1. Mg2Pd2Al [Immm]: WC (remark: doubtful: it includes the strain energy of another functional's geometry) E_f -0.7 eV atom⁻¹
2. monoclinic HfO2 [P21/c]: r2SCAN meta-GGA E_f -3.8 eV atom⁻¹ [lab value: formation enthalpy -1144.7 kJ/mol (monoclinic, 298 K)]
3. In2ZnMg3P2N8 [P1]: AM05 (remark: doubtful: it includes the strain energy of another functional's geometry) E_f -0.8 eV atom⁻¹
4. Al3CuTi4 [P3m1]: SevenNet-l3i5 (machine-learned potential) E_f -0.1 eV atom⁻¹
5. La7Ag3 [P63mc]: r2SCAN meta-GGA E_f -0.2 eV atom⁻¹
6. VPaO4F [C2/m]: r2SCAN meta-GGA E_f -3.3 eV atom⁻¹
7. CsSc2TaO6 [R-3]: r2SCAN meta-GGA E_f -3.3 eV atom⁻¹
8. BiSc3Te2 [R-3m]: r²SCAN+rVV10 E_f -1.2 eV atom⁻¹